Task: estimate the PBEsol+DMFT result for Cu₃Pt₂Rh (P4/mmm, No. 123).
Answer: Sommerfeld coefficient γ 26.940 mJ/(mol K²)

Q: What does r²SCAN give for ZrSnO4 (I-4m2)?
A: The lattice vibrational entropy at 50 K is 6.0 J/(mol K), the lattice vibrational entropy at 100 K is 25.2 J/(mol K), the lattice vibrational entropy at 200 K is 70.8 J/(mol K), the lattice vibrational entropy at 298 K is 111.0 J/(mol K), the lattice vibrational entropy at 600 K is 200.4 J/(mol K) and the lattice vibrational entropy at 1000 K is 273.0 J/(mol K).